First-principles data

## GaTa$_2$Ge (space group #160)
rev-vdW-DF2 results
lowest zone-center optical phonon frequency (negative if imaginary): 41.43 1/cm

## MgYAuGa (space group F-43m)
DFT-r2SCAN results
lowest zone-center optical phonon frequency (negative if imaginary): 83.06 1/cm
electron-phonon coupling strength λ: 0.433
electronic mean free path at T = 300 K: 9.318 nm